Formula & Space group & System & Functional & Remark & Result \\
\hline
lithium tetraselenophosphate (Li$_3$PSe$_4$) & P$\bar{4}$3m, no. 215 & - & r2SCAN+rVV10 & - & energy above the convex hull 57 meV/atom; cohesion energy 3.25 eV/atom; calculated density 2.57 g cm⁻³ \\
CdAl4As4Se & R3m & electrons & HSE06 + spin-orbit coupling & - & max. power factor/τ (T = 300 K) 9.0 ×10¹⁰ W/(m K² s); max. power factor/τ (T = 600 K) 24 ×10¹⁰ W/(m K² s); max. power factor/τ (T = 900 K) 41 ×10¹⁰ W/(m K² s) \\
Al8Ge & I4/mmm & - & PBEsol+D3(BJ) & - & near-Fermi-level density of states (DOS, window half-width ≈ 0.2 eV) 0.395 states/eV per atom \\
Zn$_7$SnSe$_4$Te$_4$ & Pm, no. 6 & - & r2SCAN+rVV10 & - & average nearest-neighbor distance at the 3-coordinate Zn site 2.674 Å \\
IrFe$_2$Cr & I$\bar{4}$m2, no. 119 & - & r2SCAN & - & density of electronic states at ε$_F$ 0.58 per eV per atom \\
α-aluminum(III) oxide & - & (Ge$_\text{Al}$–N$_\text{O}$) defect complex & r2SCAN & Ge_Al–N_O(+4) may not be converged & (4+/2+) transition level above the valence band -0.40 eV \\
NiSi$_2$(110)/Si(110) junction with Pd replacing Ni at the interface & - & 1.59×10¹⁴/cm² & r2SCAN & another sort of site lies lower; an idealized interface; this method failed its lab check & electron Schottky barrier height 0.34 eV; barrier height for hole injection from the contact 0.44 eV \\
Mg8Bi & I4/mmm & - & r2SCAN & - & bare conduction-electron plasma energy E$_p$ 6.00 eV; minimum Drude plasma frequency over polarization directions 5.69 eV; energy of the lowest plasmon mode 11.46 eV; localized surface plasmon resonance quality factor −ε$_1$/ε$_2$ at 633 nm 1.7; solar absorptance at zero transmittance 16 %; visible transmittance T$_{vis}$ at a film thickness of 10 nm 22 % \\
Sn$_5$La$_4$Ge$_2$ & P2/m, no. 10 & - & r2SCAN & - & nearest-neighbour spacing d(Ge–Ge) 2.54 Å; minimum tin–germanium bond distance d$_{min}$ 2.79 Å; nearest-neighbour spacing d(Sn–Sn) 2.98 Å; minimum lanthanum–germanium bond distance d$_{min}$ 3.25 Å \\
GaLi$_4$Br$_5$ & I4/m, no. 87 & - & r2SCAN & - & lowest q = 0 optical phonon frequency ν$_{opt}$ (minus sign if imaginary) -49.13 cm-1 \\
BeSiAsP & I212121 & holes & HSE06 + spin-orbit coupling & - & max. power factor/τ (T = 300 K) 12 ×10¹⁰ W/(m K² s); max. power factor/τ (T = 600 K) 39 ×10¹⁰ W/(m K² s); max. power factor/τ (T = 900 K) 75 ×10¹⁰ W/(m K² s) \\
MnMgCs$_2$Cl$_6$ & Fm$\bar{3}$m, no. 225 & - & r2SCAN+U+rVV10 & - & molecular-field ordering temperature 4.7 K; T$_{CW}$ -14 K; spin-wave bandwidth 0.97 meV; maximum magnon velocity 0.74 km s⁻¹ \\
SnW$_3$ & Pm$\bar{3}$n, no. 223 & - & r2SCAN & - & near-Fermi-level density of states (DOS, window half-width ≈ 0.2 eV) 0.491 states/eV per atom \\
GaAlTe2 & Cmc21 & neutral Al vacancy, Al-rich & r2SCAN+rVV10 & - & defect formation energy 1.68 eV \\
AgPSe & Pnma, no. 62 & - & r2SCAN + spin-orbit coupling & The undoped crystal's own electrons and holes change the coefficient by 10 μV/K or more up to 10²⁰ per cm³ at 300 K, up to 10²⁰ at 600 K and up to 10²¹ at 900 K, and the second set's often at heavier doping and lower temperature too. Those values, of which some even have their sign reversed, hang on the overlap, and on giving electrons and holes the same relaxation time. r2SCAN can close a real gap & undoped Seebeck coefficient at 600 K in the density-of-states scattering model -19 μV/K; undoped Seebeck coefficient at 900 K in the density-of-states scattering model -44 μV/K \\
Mo$_5$Ge$_3$C & P6$_3$/mcm, no. 193 & - & r2SCAN & - & main component V$_{zz}$ of the EFG tensor at Ge 11.2 ×10²¹ V/m²; EFG asymmetry parameter η at the Ge site 0.74; Ge quadrupolar coupling constant C$_Q$ (absolute value) 53.1 MHz; maximum germanium nuclear quadrupole resonance (NQR) frequency 8.44 MHz; main component V$_{zz}$ of the EFG tensor at C -0.12 ×10²¹ V/m²; EFG asymmetry parameter η at the C site 0.00 \\